Within r2SCAN, Ag4Mg7Sr3 (C2/m) is found to have a per-atom electron population of the occupied Ag(4d) states of 9.9 and a centroid of the occupied Ag 4d PDOS (EF = 0) of -5.19 eV.

Within r2SCAN, Al3La4Sn (Pmm2) is found to have an elastic constant C44 of 23.7 GPa, an elastic constant C55 of 15.6 GPa and an elastic constant C66 of 52.9 GPa.

Cs4O12Pu3Rb (I4/mmm) was studied in r²SCAN+U, where its NN Pu–O separation equals 1.81 Å, its NN Rb–O separation equals 2.67 Å and its NN Cs–O separation equals 3.19 Å.

B3 aluminium arsenide was studied in r2SCAN, where its λ (r2SCAN, 0.1 holes/atom) equals 0.40, its r2SCAN logarithmically averaged phonon energy ħω_log at a doping of 0.1 holes per atom equals 18.0 meV, its anisotropic Tc at a doping of 0.1 holes per atom (r2SCAN) equals 0.7 K and its superconducting critical temperature Tc at a hole concentration of 0.1 per atom in r2SCAN equals 0.7 K.

Br2NiPtS2 (P-3m1) was studied in r²SCAN+rVV10 (remark: without scattering by spins), where its mean κ_lat at 300 K with no phonon–isotope scattering (r2SCAN phonon BTE) equals 28.76 W/(m·K).

F2Lu2OSe (R-3m) (biaxially strained by +2% in the (11-20) plane) was studied in HSE12+SOC, where its computed bandgap equals 3.75 eV.

Within r²SCAN+rVV10, Be2Cl8PuRb (R-3) is found to have a NN Be–Cl separation of 1.93 Å, a NN Pu–Cl separation of 2.74 Å and a NN Rb–Cl separation of 3.54 Å.

Within r2SCAN, BaGa2GeS6 (P1) is found to have a bulk elastic modulus of 35 GPa.

AlMnNb (P63/mmc) (lattice parameters set to TiNbAl values) was studied in PBEsol, where its spin polarisation near the Fermi level equals -11.43 % and its maximum local spin moment equals 2.888 μB.

FrMnCmSe3 (Cmcm) was studied in HSE06, where its computed bandgap equals 2.94 eV.

amorphous Si17Sb14Te69 was studied in a learned potential, where its mass density equals 5.039 g/cm^3, its atomic density equals 27.618 atoms/nm³ and its mean number of nearest neighbours per atom equals 2.656.

Within HSE06, Cs2Hg2Sb4SnZn (P42/mcm) is found to have a magnetic moment per atom of 0.00 μB/atom.

Within r²SCAN+rVV10, AgFrPaS3 (Cmcm) is found to have a formation energy from the elements of -1.46 eV per atom.

Sn3Ta2Te10 (P-3m1) (biaxially strained by +3% in the (0001) plane) was studied in r²SCAN+D3(BJ), where its (0001) out-of-plane strain equals -2.590 %.

FeCo5Ga4 (P4/mmm) was studied in r2SCAN, where its bulk elastic modulus equals 186 GPa.

The point defect K(Ba) in barium zinc oxide (P3121) was studied in r²SCAN with HSE06 band edges (remark: further charges may be stable), where its acceptor level (0/1-) above Ev equals 0.63 eV and its acceptor level (0/1-) below Ec equals 3.30 eV.